formula, space group, theory, largest local moment [μB], spontaneous magnetization [T], magnetic energy difference ΔE = E_other − EFM (lowest-energy other order) [meV per magnetic atom]
monoclinic FeAl3O6, Pm, r2SCAN, 3.84, 0.00, -152
KCuCoO3, C2/c, r2SCAN, 1.57, 0.00, -23.4